Calculated properties

r2SCAN+U+rVV10 predicts that trigonal KAlVBr₆ (#163) has an effective mass of conduction electrons within the a–b plane of 0.70 mₑ and an effective electron mass in the c direction of 0.87 mₑ. r²SCAN gives monoclinic Pu(SeO₃)₂ (#14) a conduction-band effective mass at 4° from the a axis of 12 mₑ and a me* along b of 40 mₑ. r2SCAN+rVV10 predicts that triclinic C₃₁H₃₂BrN₃O₃ (#1) has an effective electron mass at 9° to the [101̄] direction of 12 mₑ and an effective electron mass at 5° to the [101] direction of 26 mₑ. r2SCAN+rVV10 gives triclinic C₁₂H₄₄Cl₁₂In₂N₆O₄ (#2) an electron effective mass along a of 0.88 mₑ, an electron effective mass m* along a direction tilted 5° from the reciprocal axis b* of 1.6 mₑ and an electron effective mass in a direction tilted 6 degrees from the c axis of 3.5 mₑ. r2SCAN+rVV10 predicts that rhombohedral CdGa₂I₆ (#146) has an effective mass of conduction electrons within the a–b plane of 0.44 mₑ and an effective electron mass in the c direction of 0.63 mₑ. r2SCAN+rVV10 gives tetragonal BiOCl (P4/nmm) an effective mass of conduction electrons within the a–b plane of 0.31 mₑ and an effective electron mass in the c direction of 0.58 mₑ. r2SCAN+rVV10 gives rhombohedral LiBr₃ (#166) an effective mass of conduction electrons within the a–b plane of 2.5 mₑ and an effective electron mass in the c direction of 0.13 mₑ. r2SCAN+U predicts that AgNiF3 (Pnma) has an effective electron mass in the c direction of 0.46 mₑ, a me* along b of 0.47 mₑ and an electron effective mass along a of 0.47 mₑ. r2SCAN+rVV10 gives KNaLaCl5 (C2/c) an effective electron mass in the c direction of 35 mₑ. r2SCAN+rVV10 gives monoclinic Rb₂Rh₂USe₆ (#12) a conduction-band effective mass at 8° from the a axis of 0.89 mₑ, a me* along b of 1.4 mₑ and an electron effective mass me* at 8° from the (001) normal of 3.9 mₑ. r2SCAN+U gives triclinic VOF₂ (#1) an effective electron mass along a direction 13° from [010] of 6.4 mₑ and an effective electron mass at 16° to the [101] direction of 8.9 mₑ. r2SCAN+U predicts that monoclinic NaNdFeWO₆ (#4) has a me* along b of 9.1 mₑ, an electron effective mass me* at 8° from the (001) normal of 11 mₑ and a conduction-band effective mass at 8° from the a axis of 20 mₑ. r2SCAN+U gives monoclinic K₂TlMoF₆ (#14) an electron effective mass me* at 17° from the (001) normal of 0.96 mₑ, a me* along b of 1.1 mₑ and a conduction-band effective mass at 17° from the a axis of 1.2 mₑ. r2SCAN+rVV10 predicts that triclinic C₁₄H₂₆CdN₂O₁₄S₂ (#2) has a conduction-band effective mass 14° off the bc-plane normal of 2.0 mₑ and an effective electron mass along a direction 7° from [010] of 5.1 mₑ. r2SCAN+rVV10 gives monoclinic Ge₂SiAs₃ (#12) an electron effective mass me* at 23° from the (001) normal of 0.28 mₑ, a me* along b of 0.36 mₑ and an effective electron mass at 4° to the [101̄] direction of 0.97 mₑ. r2SCAN+U+rVV10 predicts that monoclinic FeUCl₆ (#12) has an effective electron mass at 16° to the [101̄] direction of 13 mₑ, a me* along b of 16 mₑ and an effective electron mass at 16° to the [101] direction of 21 mₑ. r2SCAN+rVV10 predicts that trigonal RbGaZrBr₆ (#163) has an effective mass of conduction electrons within the a–b plane of 12 mₑ and an effective electron mass in the c direction of 18 mₑ. r²SCAN predicts that rhombohedral NaBaSc(BO₃)₂ (#148) has an effective mass of conduction electrons within the a–b plane of 1.6 mₑ and an effective electron mass in the c direction of 22 mₑ. r²SCAN gives orthorhombic Na₂HgF₆ (#58) an effective electron mass in the c direction of 47 mₑ. r2SCAN+rVV10 predicts that monoclinic RbPbTaS₄ (#11) has a conduction-band effective mass at 6° from the a axis of 1.3 mₑ, a me* along b of 1.8 mₑ and an electron effective mass me* at 6° from the (001) normal of 13 mₑ. r2SCAN+rVV10 predicts that C3H9SBr (P21/m) has an effective electron mass at 2° to the [101] direction of 0.64 mₑ, a me* along b of 0.91 mₑ and an effective electron mass at 10° to the [101̄] direction of 6.4 mₑ. r²SCAN predicts that Ag4Bi2O5 (Pnna) has a me* along b of 0.78 mₑ, an effective electron mass in the c direction of 2.0 mₑ and an electron effective mass along a of 2.2 mₑ. r2SCAN+rVV10 predicts that C6H6CrN4S2 (P212121) has an electron effective mass along a of 1.2 mₑ and a me* along b of 1.3 mₑ. r²SCAN predicts that tetragonal Na₇O₂Br₃ (#139) has an effective mass of conduction electrons within the a–b plane of 0.34 mₑ and an effective electron mass in the c direction of 0.35 mₑ.